DFT results

At the GFN1-xTB (tight binding) level, Ge7C in Amm2, orthorhombic shows a unit-cell volume of 343.3 Å³ and a number of atoms in the cell of 16. At the MACE-MPA-0 (machine-learned potential) level, Ti2SnBaO6 in Cm, monoclinic shows a unit-cell volume of 269.3 Å³ and a number of atoms in the cell of 20. According to r2SCAN, MoHfKCsN4 in P213, cubic has a unit-cell volume (Z = 4) of 644.5 Å³. At the PBEsol level, In8Ir3Co in P422, tetragonal shows a unit-cell volume of 231.6 Å³, a number of atoms in the cell of 12 and a volume per atom of 19.30 Å³. At the r2SCAN level, Nb5Ti3Ba2O12 in P4mm, tetragonal shows a unit-cell volume of 279.8 Å³ and a number of formula units Z of 1. At the PBE level, AlW5C6 in R-3m, rhombohedral shows a unit-cell volume (hexagonal axes) of 372.2 Å³ and a number of formula units Z of 3. According to PET-OMAD-S (machine-learned potential), Ru3MoTi2Si3 in Amm2, orthorhombic has a unit-cell volume of 250.7 Å³ and a number of formula units Z of 2. At the PET-OMAD-S (machine-learned potential) level, AlScN2 in P4/mmm, tetragonal shows a unit-cell volume of 39.66 Å³ and a number of formula units Z of 1. At the HSE06 level, ordered Sn0.75Ge0.25WO4 in R3, rhombohedral shows a unit-cell volume (hexagonal axes, 72 atoms) of 1330 Å³. At the PET-OMat-S (machine-learned potential) level, CoFe3 in P4/mmm, tetragonal shows a unit-cell volume (Z = 1) of 45.99 Å³ and a volume per atom of 11.50 Å³. According to r2SCAN, Ta in Im-3m has a unit-cell volume of 36.10 Å³ and a number of atoms in the cell of 2. At the r2SCAN level, ordered CsSr0.5Ca0.5H3 in Fm-3m, cubic shows a unit-cell volume (40 atoms) of 845.2 Å³ and a volume per atom of 21.13 Å³. At the PET-OMAD-S (machine-learned potential) level, In3GaP2As2 in R3m shows a unit-cell volume (hexagonal axes, 24 atoms) of 610.7 Å³ and a volume per atom of 25.44 Å³. At the r2SCAN level, MgLi2Si in P63/mmc, hexagonal shows a unit-cell volume (8 atoms) of 144.4 Å³. According to vdW-DF-C09, CaSrGe in Pnma, orthorhombic has a unit-cell volume (Z = 4) of 356.2 Å³. At the LDA level, InNa2BO4 in I-4, tetragonal shows a unit-cell volume of 181.9 Å³, a number of atoms in the cell of 16 and a volume per atom of 11.37 Å³.